DFT results

Compound  Symmetry  Theory  Result
InAlN2  I-42d  DFT (r2SCAN)  unit cell volume (16 atoms) 203.5 Å³; volume per atom 12.72 Å³
NbCo3  P63mc  vdW-DF-cx  unit cell volume (Z = 6) 286.1 Å³